DFT (r2SCAN) gives LaPt5Si2 (space group Immm, No. 71) a small-sphere absorption in water over the 400–700 nm range of 16 μm²/μm³ and a small-sphere absorption in water over the 700–1350 nm range of 5.4 μm²/μm³.
DFT (r2SCAN) gives Au3Zn5 (space group Cmmm, No. 65) a bulk resistivity times mean free path along the axis where the product is largest of 10.2 ×10⁻¹⁶ Ω m².
PBEsol+D3(BJ) predicts that Cu3Zn2Al (space group Cmmm, No. 65) has a D(E) averaged from about 0.2 eV below to about 0.2 eV above EF of 0.202 states/eV per atom.
HSE06 + SOC predicts that holes in CdIn4P4Se (space group R3m, No. 160) has a thermoelectric power at 900 K and a carrier density of 1e+18 cm⁻³ of 644 μV/K, a thermoelectric power at 900 K and a carrier density of 1e+19 cm⁻³ of 448 μV/K, a thermoelectric power at 900 K and a carrier density of 1e+20 cm⁻³ of 259 μV/K and a thermoelectric power at 900 K and a carrier density of 1e+21 cm⁻³ of 106 μV/K.